Simulation summary

Ni₂Sc₆Sn (Immm, orthorhombic) by DFT-r2SCAN => Sc 3d partial density of states at the Fermi level per eV per Sc atom 0.57, Ni 3d partial density of states at the Fermi level per eV per Ni atom 0.17, Sn 5s partial density of states at the Fermi level per eV per Sn atom 0.013, Sn 5p partial density of states at the Fermi level per eV per Sn atom 0.098